First-principles data

r2SCAN+rVV10 with HSE06 band edges predicts that a selenium vacancy in monoclinic Cu₂HgGeTe₂Se₂ (space group C2) (optimal growth conditions for forming the defect) has a formation energy at the VBM for charge state 0 of 1.13 eV, a formation energy at the VBM for charge state -1 of 1.97 eV and a formation energy at the VBM for charge state -2 of 2.29 eV.